formula	symmetry	system	theory	remark	result
Ca2 Cu9 Sr1	C2/m, no. 12	(100) facet, 4.2-Å-thick slab	PET-MAD-S 1.6 (machine-learned potential)	-	surface energy 1.06 J/m²
N4 Sn1 Ti1 Zn2	Pmn21, no. 31	-	r2SCAN+rVV10	-	shear modulus 65 GPa; Young's modulus 173 GPa
half-Heusler TaRuSb	-	nitrogen substitutional on antimony, optimal growth conditions for forming the defect	r2SCAN with HSE06 band edges	further charges may be stable	formation energy with Fermi level at valence band top (charge +4) 5.96 eV; formation energy with Fermi level at valence band top (charge +3) 6.33 eV; formation energy with Fermi level at valence band top (charge +2) 6.42 eV; formation energy with Fermi level at valence band top (charge +1) 6.59 eV; formation energy with Fermi level at valence band top (charge 0) 6.89 eV; formation energy with Fermi level at valence band top (charge -1) 7.21 eV
C1 Hf1 S1 Zr1	P-6m2, no. 187	-	PET-OMAD-S (machine-learned potential)	-	lowest optical phonon at the zone centre (negative if imaginary) 82.10 cm⁻¹
Al8 Cu3 Zn2	Cmmm, no. 65	-	DFT-r2SCAN	-	mean interband ε2 from 800 to 2500 nm 37
Ba1 F7 Zn2	P21/c, no. 14	-	DFT-r2SCAN	-	net moment 0.10 μB per atom
Ba2 Ca1 Mo1 O6	Fm-3m, no. 225	-	the study of doping limits (r2SCAN, against HSE06's band edges)	-	n-type doping limit below the conduction-band bottom -0.87 eV
Bi3 Lu2 Sm1	P-3m1, no. 164	-	DFT-r2SCAN	-	phonon-limited resistivity at 300 K along the best direction in r2SCAN 25.72 μΩ cm; ratio of the highest to the lowest resistivity by direction in r2SCAN 1.00; phonon-limited resistivity at 77 K by Ziman's formula in r2SCAN 5.04 μΩ cm; rise of the phonon-limited resistivity with temperature at 300 K in r2SCAN 0.347 % per K; Drude lifetime of the electrons at 300 K in r2SCAN 37.4 fs; plasma energy in r2SCAN 2.25 eV
Mn2Fe3F13	Cmmm	(110) surface	r2SCAN+U	may be polar	surface energy 0.48 J/m²
Ba3 Lu4 O9	R32, no. 155	excess electron self-trapped as a small polaron	DFT-r2SCAN	The perfect crystal gains by a distortion that a defect or a carrier set off in another calculation, so it is probably unstable at 0 K, and these numbers are for the undistorted form; no self-trapped carrier was found	trapping energy 0.00 eV
La1 P5	P21/m, no. 11	-	DFT-r2SCAN	-	mean on site force constant (La) 112 N/m; mean on site force constant (P) 185 N/m
Cl4 F2 Mn1 Rb2	I4/mmm, no. 139	-	r2SCAN+U+rVV10	-	field gradient Vzz (Rb) -1.89 ×10²¹ V/m²; field gradient's asymmetry (Rb) 0.00; quadrupole coupling size (Rb) 6.10 MHz; highest NQR line (Rb) 3.05 MHz; field gradient Vzz (Mn) -4.94 ×10²¹ V/m²; field gradient's asymmetry (Mn) 0.00
La1 N3 O3 Sr1 Ta2	P1, no. 1	n-type carriers	HSE06 with spin–orbit coupling	-	Seebeck coefficient at 300 K (doping 1e+18 per cm³) -468 μV/K; Seebeck coefficient at 300 K (doping 1e+19 per cm³) -274 μV/K; Seebeck coefficient at 300 K (doping 1e+20 per cm³) -112 μV/K; Seebeck coefficient at 300 K (doping 1e+21 per cm³) -37 μV/K
double perovskite La2ZnPtO6	-	zinc-on-platinum antisite defect, optimal growth conditions for forming the defect	r2SCAN with HSE06 band edges	further charges may be stable	formation energy with Fermi level at valence band top (charge -2) 3.33 eV
Bi1 Pd5 Sc6	Immm, no. 71	-	DFT-r2SCAN	-	mean Bader basin volume (Sc) 11.3 Å³; mean Bader basin volume (Pd) 25.8 Å³; mean Bader basin volume (Bi) 31.1 Å³
Fe1 Ge2 Y1 Zr1	C2/m, no. 12	-	DFT-r2SCAN	-	computed band gap 0.00 eV
Ca1 O9 Zr4	C2/m, no. 12	-	DFT-r2SCAN	-	energy of formation -3.59 eV per atom
Mg7 Si6 Y4	C2/m, no. 12	-	DFT-r2SCAN	-	volume 21.3 Å³ per atom
AuTiF6	C2/m	-	r2SCAN+U+rVV10	-	hole mass (along b) 16 m_e; hole mass (at 4° from c) 21 m_e
Pt1 Se1 Te2 Y4	P2/m, no. 10	-	r2SCAN+rVV10	-	elastic constant (C46) 16.4 GPa
Fe2(SO4)2(OH)2·7H2O	P1, no. 1	-	r2SCAN+U+rVV10	-	bulk modulus 30 GPa
Ga2 In6 Sr1	P4/mmm, no. 123	lead substitutional on gallium, sublattice concentration 1/8	DFT-PBEsol	-	substitution energy 0.48 eV
Cu5 Ni1	P2/m, no. 10	-	EAM (force field)	-	lowest optical phonon at the zone centre (negative if imaginary) 94.63 cm⁻¹
Ba2 Cu3 P4	Ibam, no. 72	(010) facet, terminated by a half layer of Cu over Ba	DFT-r2SCAN	-	outer atoms move out from slab middle (Cu) -0.54 Å